amorphous Co78Fe11Zr11; r2SCAN (remark: a learned potential made the glass); vibrational contribution to the entropy at room temperature: 3.70 k_B per atom; zero-point vibrational energy: 34.6 meV/atom
Ca2CuO2F2 (#139); r2SCAN; heat capacity at constant volume (50 K): 17.5 J/(mol K); heat capacity at constant volume (100 K): 65.8 J/(mol K); heat capacity at constant volume (200 K): 125.3 J/(mol K); heat capacity at constant volume (298 K): 148.4 J/(mol K); heat capacity at constant volume (600 K): 167.3 J/(mol K); heat capacity at constant volume (1000 K): 171.5 J/(mol K)
SrZr2NbN5 (#62); PET-MAD, harmonic, at constant volume, on a structure that the potential relaxed and DFT didn't; constant-volume heat capacity CV at 298 K (MLIP, harmonic approximation): 173.7 J/(mol K)
SrPdGe (#14); r2SCAN; E above hull: 0.0 meV/atom; cohesive energy: 4.06 eV per atom; density of states at the Fermi energy: 0.25 per eV per atom; γ_band: 1.77 mJ/(mol K²); theoretical density: 6.27 g/cm3